DFT (r2SCAN) run on Mn2CuGa4 (I4/mmm) finished: mean Bader charge (Mn) = 0.32 e, mean Bader charge (Cu) = -0.19 e, mean Bader charge (Ga) = -0.12 e
r2SCAN+rVV10 run on Cd3In4Cl10 (I4/mmm, #139) finished: mean Bader charge (Cd) = 1.23 e, mean Bader charge (In) = 0.84 e, mean Bader charge (Cl) = -0.71 e
DFT (r2SCAN) run on Y10RuGa3 (P63/mmc, #194) finished: mean Bader charge (Ru) = -3.12 e, mean Bader charge (Ga) = -2.09 e
DFT (r2SCAN) run on Hf3Ir2PdAl3 (P-62m) finished: mean Bader charge (Hf) = 1.70 e, mean Bader charge (Ir) = -3.15 e, mean Bader charge (Pd) = -3.10 e, mean Bader charge (Al) = 1.44 e
DFT (r2SCAN) run on EuAsO2Br (P21/m, #11) finished: mean Bader charge (Eu) = 1.60 e, mean Bader charge (As) = 1.72 e, mean Bader charge (O) = -1.27 e, mean Bader charge (Br) = -0.77 e
DFT (r2SCAN) run on Ba2ThHfO6 (I4/m, #87) finished: mean Bader charge (Ba) = 1.57 e, mean Bader charge (Th) = 2.67 e, mean Bader charge (Hf) = 2.69 e, mean Bader charge (O) = -1.42 e
DFT (r2SCAN) run on LuMn2Si2 (I4/mmm, #139) finished: mean Bader charge (Lu) = 1.65 e, mean Bader charge (Mn) = 0.12 e, mean Bader charge (Si) = -0.95 e
DFT (r2SCAN) run on Sr2Mg6Si3 (P-62m, #189) finished: mean Bader charge (Sr) = 1.36 e, mean Bader charge (Mg) = 1.28 e, mean Bader charge (Si) = -3.00 e
DFT (r2SCAN) run on Sr3Ni2Zn4 (C2/m, #12) finished: mean Bader charge (Sr) = 1.30 e, mean Bader charge (Ni) = -0.83 e, mean Bader charge (Zn) = -0.56 e
DFT (r2SCAN) run on Y3Cu4Ge2Si2 (Immm) finished: mean Bader charge (Y) = 1.66 e, mean Bader charge (Cu) = -0.29 e, mean Bader charge (Ge) = -1.21 e, mean Bader charge (Si) = -0.69 e
r2SCAN+rVV10 run on C18H15NO2 (P-1, #2) finished: mean Bader charge (C) = 0.15 e, mean Bader charge (H) = 0.06 e, mean Bader charge (O) = -1.20 e, mean Bader charge (N) = -1.27 e
DFT (r2SCAN) run on FeRhIr6 (P4/mmm, #123) finished: mean Bader charge (Fe) = 0.90 e, mean Bader charge (Rh) = 0.19 e, mean Bader charge (Ir) = -0.18 e